Compound, Symmetry, Theory, Calculated minimum direct band gap [eV], Calculated band gap with SOC [eV]
MnSnB2O6, R-3, r2SCAN+U, 3.13, 3.13